First-principles data

r2SCAN run on Au1 Nb6 Ti1 (Amm2) finished: interband part of Im ε(ω) at a photon energy of 3 eV = 17, interband part of Im ε(ω) at a photon energy of 5 eV = 14